DFT results

With r2SCAN+rVV10, we obtain for monoclinic C₈H₂₂I₆N₂Sn₂ (space group C2/c) an energy above hull (E_hull) of 34 meV atom⁻¹, a cohesive energy of 3.76 eV/atom, a density of 3.31 g cm⁻³ and a formation energy E_f calculated with spin–orbit coupling (SOC) of -0.302 eV/atom.
Calculations on a missing calcium atom in orthorhombic AsCa₃N (site 8d at 0.22 0.02 0.72, in the growth that favours it most) with r2SCAN with HSE06 band edges (remark: further charges may be stable) yield a formation energy (charge +4, Fermi level at VBM) of 3.42 eV, a formation energy (charge -1, Fermi level at VBM) of 2.87 eV and a formation energy (charge -2, Fermi level at VBM) of 3.05 eV.